Simulation summary

HSE predicts that Ba4GeTe2 (space group Cc) has a calculated band gap of 0.9 eV.

r2SCAN+U predicts that Fe$_3$VO$_6$ (space group P1) has a calculated band gap of 1.1 eV.

GW (G0W0 from PBE) predicts that zinc-blende aluminum monophosphide (space group F-43m) (+2% strain along the [111] axis, no transverse cell relaxation) has a calculated band gap of 2.3 eV. When unstrained AlP (F-43m) is measured, the band gap is 2.45 eV (300 K).

GGA-PBE gives lithium metaphosphate (LiPO$_3$) (space group R-3c) a calculated band gap of 3.8 eV.

r2SCANh predicts that NaBa$_3$TaO$_6$ (space group R-3c) has a calculated band gap of 4.7 eV.

HSE predicts that NaCa$_4$Ta$_3$S$_{12}$ (space group P2$_1$/c) has a calculated band gap of 3.5 eV.

r2SCAN+D3 predicts that SrLaO$_2$Br (space group Cmcm) has a calculated band gap of 3.6 eV.

GGA-PBE predicts that YTiBSe (space group P6$_3$mc) has a calculated band gap of 0.0 eV.

r2SCAN+U predicts that Ca2FeO4 (space group P21/c) has a calculated band gap of 0.4 eV.

G0W0 with spin-orbit coupling gives SnSrGeSe₄ (space group Ama2) a calculated band gap of 2.1 eV.

HSE gives ordered ZrBr$_{1.5}$Cl$_{1.5}$ (space group P-62m) a calculated band gap of 0.1 eV.

r2SCAN+rVV10 gives Ba$_3$AsO (space group Cmcm) a calculated band gap of 0.0 eV.

GGA-PBE gives c-boron nitride ((111)-plane biaxial strain: -1%) a calculated band gap of 4.5 eV. As measured, unstrained BN (cubic, F-43m) has a band gap of 6.4 eV.

r2SCANh gives Ba$_3$HfSnS$_7$ (space group P6$_3$) a calculated band gap of 1.6 eV.

HSE gives Ac$_2$Te$_2$Se (space group R-3m) a calculated band gap of 2.0 eV.

PBE0 predicts that caesium platinide (Cs$_2$Pt) (space group P6$_3$/mmc) has a calculated band gap of 3.2 eV.

r2SCAN+rVV10 gives lunar caustic (AgNO$_3$) (space group R-3c) a calculated band gap of 2.0 eV.

HSE predicts that Ra$_2$BaUO$_6$ (space group Fm-3m) has a calculated band gap of 4.0 eV.

HSE06+D3 gives C$_6$H$_6$N$_4$ (space group P-1) a calculated band gap of 4.1 eV.

GGA-PBE predicts that the (100) surface of TaZrCu (space group I4mm) (7.2 Å film) has a calculated band gap of 0.0 eV.

GGA-PBE gives TaMo$_2$CN$_2$ (space group P3m1) (at the lattice parameters of TaNb$_2$CN$_2$) a calculated band gap of 0.0 eV.

r²SCAN predicts that TiAgCuW (space group P4mm) has a calculated band gap of 0.0 eV.

rSCAN gives zinc-blende BeSe (space group F-43m) a calculated band gap of 3.1 eV. In experiments on it, the band gap is 4.3 eV (adamantine, 300 K).

PBE0@PBE gives the (10-10) surface of lonsdaleite (C) (space group P63/mmc) (4.4 Å film, hydrogen-capped) a calculated band gap of 4.1 eV. Experiment gives bulk C (phase not stated) a band gap of 5.5 eV (indirect).